Simulation summary

Ga3Al3P4As2 (space group P3m1)
functional: DFT (PBEsol)
polycrystalline transverse sound velocity: 3.535 km/s
elastic Debye temperature θD: 423.4 K

Ga6AlAsSb6 (space group No. 44)
functional: DFT (PBEsol)
polycrystalline transverse sound velocity: 2.457 km/s
elastic Debye temperature θD: 268.5 K

Ta4P4Te3Se (space group No. 5)
functional: PET-MAD-S 1.6 (machine-learned potential)
polycrystalline transverse sound velocity: 2.733 km/s
elastic Debye temperature θD: 335.7 K

MgHg3Te4 (space group No. 215)
functional: DFT (PBEsol)
polycrystalline transverse sound velocity: 1.361 km/s
elastic Debye temperature θD: 140.1 K

BeZn2CdTe4 (space group No. 6)
functional: DFT (PBEsol)
polycrystalline transverse sound velocity: 2.024 km/s
elastic Debye temperature θD: 222.3 K

Ba2Sr4ZrO8 (space group No. 139)
functional: rigid-ion Morse (force field)
polycrystalline transverse sound velocity: 2.676 km/s
elastic Debye temperature θD: 332.5 K

MgRuIn (space group No. 47)
functional: DFT (PBEsol)
polycrystalline transverse sound velocity: 2.723 km/s
elastic Debye temperature θD: 332.0 K

Ti6TaMoGe4 (space group No. 12)
functional: MACE-MPA-0 (machine-learned potential)
polycrystalline transverse sound velocity: 2.798 km/s
elastic Debye temperature θD: 372.3 K

Na4Li2PSb (space group No. 38)
functional: DFT (PBEsol)
polycrystalline transverse sound velocity: 2.448 km/s
elastic Debye temperature θD: 282.1 K

Pb4SeS3 (space group No. 221)
functional: DFT (PBEsol)
polycrystalline transverse sound velocity: 1.997 km/s
elastic Debye temperature θD: 222.0 K

Ag3PtCu2Al10 (space group Amm2)
functional: EAM (force field)
polycrystalline transverse sound velocity: 2.527 km/s
elastic Debye temperature θD: 336.1 K

Ti3Co2Cu (space group No. 164)
functional: DFT (PBEsol)
polycrystalline transverse sound velocity: 2.634 km/s
elastic Debye temperature θD: 375.5 K

Mn4FeIr3 (space group No. 139)
functional: DFT (PBEsol)
polycrystalline transverse sound velocity: 2.684 km/s
elastic Debye temperature θD: 382.6 K

BeCdZn2Se4 (space group No. 25)
functional: DFT (PBEsol)
polycrystalline transverse sound velocity: 2.273 km/s
elastic Debye temperature θD: 269.5 K

Sc2SnSiO7 (space group Cm)
functional: DFT (PBEsol)
polycrystalline transverse sound velocity: 3.489 km/s
elastic Debye temperature θD: 497.0 K

Ca2MgS3 (space group No. 71)
functional: DFT (PBEsol)
polycrystalline transverse sound velocity: 4.001 km/s
elastic Debye temperature θD: 480.1 K

BaAlInSe2Te2 (space group No. 40)
functional: PET-MAD-S 1.6 (machine-learned potential)
polycrystalline transverse sound velocity: 1.633 km/s
elastic Debye temperature θD: 166.6 K

SnGe5N8 (space group No. 6)
functional: PET-OMAD-S+D3(BJ) (machine-learned potential)
polycrystalline transverse sound velocity: 3.353 km/s
elastic Debye temperature θD: 477.3 K

MoWPt10 (space group No. 12)
functional: EAM (force field)
polycrystalline transverse sound velocity: 1.530 km/s
elastic Debye temperature θD: 207.6 K

LiCuInAlTe2S2 (space group P1)
functional: revPBE0
polycrystalline transverse sound velocity: 2.203 km/s
elastic Debye temperature θD: 248.7 K

Mg2HgSTe2 (space group Imm2)
functional: DFT (PBEsol)
polycrystalline transverse sound velocity: 1.607 km/s
elastic Debye temperature θD: 173.4 K

W3Si5Ge (space group No. 5)
functional: PET-OMAD-S (machine-learned potential)
polycrystalline transverse sound velocity: 3.556 km/s
elastic Debye temperature θD: 492.1 K

CdHgZn3Te5 (space group No. 44)
functional: DFT (PBEsol)
polycrystalline transverse sound velocity: 1.748 km/s
elastic Debye temperature θD: 186.8 K

La4Al4SeS (space group No. 12)
functional: PET-MAD-S 1.6 (machine-learned potential)
polycrystalline transverse sound velocity: 2.715 km/s
elastic Debye temperature θD: 301.5 K